DFT results

r2SCAN+D3(BJ)-ATM gives LaNbO4 (P-4m2) a unit cell volume of 75.14 Å³ and a number of formula units Z of 1. r2SCAN+rVV10 gives orthorhombic Al1 Bi2 Cs3 (Ibam) a cell volume of 1105 Å³, a number of formula units Z of 4 and a volume per atom of 46.04 Å³. PBEsol predicts that rhombohedral In1 O6 Sc2 Y1 (R3) has a cell volume (hexagonal axes, Z = 3) of 374.3 Å³. PBE gives AgTaO3 (Pm-3m) a volume of the conventional unit cell (5 atoms) of 62.59 Å³ and a volume per atom of 12.52 Å³. r2SCAN+U predicts that monoclinic F14 Mn4 Ni3 (C2/m) has a unit cell volume (42 atoms) of 502.7 Å³. r2SCAN+rVV10 gives monoclinic Co3 Ni1 S1 Se7 (Cm) a unit-cell volume (Z = 2) of 420.3 Å³ and a volume per atom of 17.51 Å³. PET-OMat-S (machine-learned potential) predicts that Zr3TiNb2Ge4 (Amm2) has a cell volume V (20 atoms) of 363.2 Å³ and a volume per atom of 18.16 Å³. HSE06 gives Cs2SiCl4Br2 (I4/mmm) a volume of the unit cell of 597.9 Å³ and a number of atoms in the cell of 18.